Computed values

Calculations on Ag7ZnF12 in R-3 with r2SCAN yield a 15 component of the elastic stiffness tensor in Voigt notation of -2.7 GPa.